First-principles data

Task: estimate the r2SCAN+rVV10 result for Cl6Ge2NaTl (space group C2/c, #15).
Answer: average net Bader charge per Na atom 0.90 e, average net Bader charge per Tl atom 0.78 e, average net Bader charge per Ge atom 1.14 e and average net Bader charge per Cl atom -0.66 e

Task: estimate the r²SCAN result for the Fe2Si2Th(100) surface (space group I4/mmm, #139) (4.0 Å thick film) (remark: doubtful).
Answer: vacuum work function 4.16 eV

Task: estimate the r2SCAN + SOC result for free carriers (electrons) in CdC10N2H8I2 (space group Cmmm, #65).
Answer: Seebeck coefficient S at T = 900 K and doping concentration 1e+18 cm⁻³ -740 uV/K, Seebeck coefficient S at T = 900 K and doping concentration 1e+19 cm⁻³ -542 uV/K, Seebeck coefficient S at T = 900 K and doping concentration 1e+20 cm⁻³ -344 uV/K and Seebeck coefficient S at T = 900 K and doping concentration 1e+21 cm⁻³ -139 uV/K

Task: estimate the r2SCAN+rVV10 result for AuBr4Cs (space group P21/c, #14).
Answer: principal component of the electric field gradient at the cesium site -3.67 ×10²¹ V/m², EFG asymmetry (Cs) 0.58, unsigned quadrupole coupling constant (QCC) of Cs 0.305 MHz and max. NQR freq. (Cs) 0.063 MHz

Task: estimate the r2SCAN and r2SCAN+rVV10 result for Cu3LaTe3 (space group R-3, #148).
Answer: low-frequency dielectric constant 17.2

Task: estimate the r²SCAN result for CHf2Ni (space group Cmcm, #63).
Answer: ħω_p 4.19 eV, rms Fermi velocity ⟨v_F²⟩^(1/2) 4.90 ×10⁵ m/s, ρ0 × λ 15.1 ×10⁻¹⁶ Ω m², ħω_p,min 2.12 eV, Drude plasma energy (maximum over directions) 5.02 eV and product of resistivity and electron mean free path along the most favourable axis 11.1 ×10⁻¹⁶ Ω m²

Task: estimate the PBEsol+DMFT at 600 K with a fixed double counting, paramagnetic result for TiVPd2Si2 (space group P21/m) (double counting: fixed, bands: pbesol, kelvin: 600).
Answer: DMFT gap in the paramagnetic phase 0.0 eV, effective mass enhancement from dynamical mean-field theory 1.67, electronic specific heat coefficient γ per formula unit from dynamical mean-field theory 20.3 mJ/(mol K²), largest persistent on-site moment along one axis in the paramagnetic DMFT solution 0.99 μB and largest DMFT instantaneous on-site magnetic moment (z component) 2.17 μB

Q: What does r²SCAN give for Pd3CuGa (space group Cmcm)?
A: The principal component of the electric field gradient at the copper site is -1.09 ×10²¹ V/m², the EFG asymmetry (Cu) is 0.01, the unsigned quadrupole coupling constant (QCC) of Cu is 5.82 MHz, the max. NQR freq. (Cu) is 2.91 MHz, the principal component of the electric field gradient at the gallium site is -0.67 ×10²¹ V/m² and the EFG asymmetry (Ga) is 0.08.

Task: estimate the r²SCAN result for KTlSn (space group C2/m).
Answer: formation enthalpy -0.25 eV/atom

Task: estimate the r²SCAN result for Ca2Ni4ZnAs3 (space group P-4m2).
Answer: ρλ figure of merit along the worst transport axis 20.9 ×10⁻¹⁶ Ω m²

Task: estimate the r2SCAN+rVV10 result for C12H20Cl2PdS2 (space group P-1, #2).
Answer: energy above the convex hull 63 meV/atom, cohesive energy per atom 4.31 eV/atom and D_calc 1.93 g cm⁻³

Q: What does HSE06 + SOC give for AsGaSZn (space group R3m, #160)?
A: The intrinsic electron or hole concentration at 900 K is 1.8e+14 cm⁻³.